scandium niobium oxide (ScNbO4) in P-4m2
functional: DFT-PBE
unit-cell volume (6 atoms): 65.02 Å³

Zn6SeTe5 in P3m1
functional: PET-OMAD-S+D3(BJ) (machine-learned potential)
unit-cell volume: 313.0 Å³
number of formula units Z: 1

Mo-Pd compound MoPd2 in Cmcm
functional: EAM (force field)
unit cell volume: 191.0 Å³
number of formula units Z: 4
volume per atom: 15.92 Å³

BP in P63/mmc
functional: rev-vdW-DF2
cell volume: 63.65 Å³
number of atoms in the cell: 4
volume per atom: 15.91 Å³